DFT results

r2SCAN run on TlPtH4 in C2/c finished: product of resistivity and electron mean free path along the least favourable axis = 437 ×10⁻¹⁶ Ω m²
r2SCAN run on Ni6La2B in R-3m finished: product of resistivity and electron mean free path along the least favourable axis = 29.6 ×10⁻¹⁶ Ω m²
r2SCAN run on MgAuAl2 in Cmcm finished: product of resistivity and electron mean free path along the least favourable axis = 18.6 ×10⁻¹⁶ Ω m²
r2SCAN run on Al2Au4MgY in R-3m finished: product of resistivity and electron mean free path along the least favourable axis = 15.5 ×10⁻¹⁶ Ω m²
r2SCAN run on SnNi2Y4Ge4 in C2/m finished: product of resistivity and electron mean free path along the least favourable axis = 43.8 ×10⁻¹⁶ Ω m²
r2SCAN run on Zn5Ir2Ni in I4/mmm finished: product of resistivity and electron mean free path along the least favourable axis = 22.5 ×10⁻¹⁶ Ω m², spin polarisation of the current = 8 %
r2SCAN run on AlRu4Zr3 in Pmmm finished: product of resistivity and electron mean free path along the least favourable axis = 25.9 ×10⁻¹⁶ Ω m²
r2SCAN run on GaZn11Sc in C2/m finished: product of resistivity and electron mean free path along the least favourable axis = 17.7 ×10⁻¹⁶ Ω m²
r2SCAN run on W3Mo2Cr in Cmmm finished: product of resistivity and electron mean free path along the least favourable axis = 11.0 ×10⁻¹⁶ Ω m², spin polarisation of the current = -15 %
r2SCAN run on InAg2BaGe in Imm2 finished: product of resistivity and electron mean free path along the least favourable axis = 24.4 ×10⁻¹⁶ Ω m²
r2SCAN run on AuAg3Ca4 in P4/mmm finished: product of resistivity and electron mean free path along the least favourable axis = 10.5 ×10⁻¹⁶ Ω m²
r2SCAN run on InTcPa in C2/m finished: product of resistivity and electron mean free path along the least favourable axis = 33.9 ×10⁻¹⁶ Ω m²
r2SCAN+rVV10 run on GaNi2Te3 in P-3m1 finished: product of resistivity and electron mean free path along the least favourable axis = 39.2 ×10⁻¹⁶ Ω m²
r2SCAN run on Ca2Zn3InGa4 in P-4m2 finished: product of resistivity and electron mean free path along the least favourable axis = 27.6 ×10⁻¹⁶ Ω m²
r2SCAN run on BaPd3In5 in Cmcm finished: product of resistivity and electron mean free path along the least favourable axis = 32.0 ×10⁻¹⁶ Ω m²
r2SCAN run on Sn2MoTi5 in I4/mmm finished: product of resistivity and electron mean free path along the least favourable axis = 25.6 ×10⁻¹⁶ Ω m²